First-principles data

formula  space group  case  lab value  functional  remark  result
KNaSnF6  Pna21  -  -  DFT-r2SCAN  signs depend on the cell's orientation  lattice contribution to the linear electro-optic coefficient r51 -0.29 pm/V; lattice contribution to the linear electro-optic coefficient r13 0.27 pm/V; lattice contribution to the linear electro-optic coefficient r23 0.21 pm/V; lattice contribution to the linear electro-optic coefficient r42 0.21 pm/V; lattice contribution to the linear electro-optic coefficient r33 0.23 pm/V
Pd2Au3Sn8  P2/m  -  -  DFT-r2SCAN  -  average Bader volume of Pd 21.0 Å3; average Bader volume of Au 25.3 Å3; average Bader volume of Sn 23.8 Å3
F-43m BeTe(110) on I-42d CuInS2(110)  -  -  -  r2SCAN+rVV10 with HSE06 band edges  -  VBO (BeTe relative to CuInS2) 0.527 eV; CBO (BeTe relative to CuInS2) 1.72 eV
P-1 HfZrO4(001) [baddeleyite (001)] on R-3c Cr2O3(01-12)  -  -  -  r2SCAN+rVV10 with HSE06 band edges  -  VBO (HfZrO4 relative to Cr2O3) -1.46 eV; CBO (HfZrO4 relative to Cr2O3) -0.64 eV
Hf5VSb2  I4/mcm  -  -  DFT-r2SCAN  -  shortest Hf–V bond length 2.77 Å; shortest Hf–Hf distance 2.78 Å; shortest Hf–Sb bond length 2.88 Å
magnesium silicon phosphide (MgSiP2)  Pna21  -  -  DFT-r2SCAN  -  highest infrared-active longitudinal optical mode frequency 532 cm^-1
bismuth titanium niobate (Bi3TiNbO9)  I4mm  -  -  DFT-r2SCAN  -  cell volume per atom 13.1 Å3/atom
MgHg2S3  Cc  -  -  DFT-HSE06  -  lowest optical-branch frequency at the BZ center (negative for an imaginary mode) 27.30 cm^-1
HfNF  P21/c  -  -  DFT-r2SCAN  -  effective mass of electrons 0.97 m0
Cr3TeI7  P3m1  -  -  r2SCAN+U+rVV10  -  energy separation between the spin-up and spin-down valence band maxima 0.12 eV; opposite-spin conduction band edge above the CBM 1.72 eV
Rb2PbSb2  C2/m  -  -  r2SCAN+rVV10  -  formation energy relative to the convex hull 36 meV/atom; E_coh 2.51 eV/atom; ρ 5.36 g cm⁻³; SOC-corrected formation energy -0.442 eV/atom
NaAl4W3Re4O27  Pmc21  wavelength: 633, thickness: 10  -  DFT-r2SCAN  -  minimum plasma energy over polarizations 0.00 eV; ratio of the second-largest to the largest principal plasma energy 0.98; energy width ΔE of the transparent range above the lowest plasmon resonance 1.41 eV; optical reflectance for 633 nm light 7 %; plasmonic quality factor −ε1/ε2 at 633 nm 0.00; L* 28
Mo2SSeTe2  Cm  sheet, 1 layer  -  r2SCAN+D3(BJ)  -  cleavage energy 0.45 J/m^2
NaPbB5O9  P21/c  bismuth replacing lead (Bi_{Pb})  -  r2SCAN with HSE06 band edges  further charges may be stable  transition level ε(0/+) measured from the VBM 3.97 eV; transition level ε(0/+) measured down from the CBM 1.98 eV; transition level ε(-/0) measured from the VBM 4.79 eV; transition level ε(-/0) measured down from the CBM 1.16 eV
MgMnO3  Pnma  -  MgMnO3 (high-pressure phase): Curie-Weiss temperature = -36 K  r2SCAN+U  -  TN 57 K; mean-field critical temperature 75 K; θCW 20 K; energy span of the magnon dispersion 19 meV; maximum magnon velocity 4.3 km s⁻¹; smallest spin wave velocity 2.4 km s⁻¹
Mg3Rh2PdIn3  P-62m  -  -  DFT-r2SCAN  -  interband imaginary permittivity ε″ at 0.5 eV 80; interband imaginary permittivity ε″ at 0.75 eV 51; interband imaginary permittivity ε″ at 1 eV 31; interband imaginary permittivity ε″ at 1.25 eV 20; interband imaginary permittivity ε″ at 1.5 eV 16; interband imaginary permittivity ε″ at 2 eV 14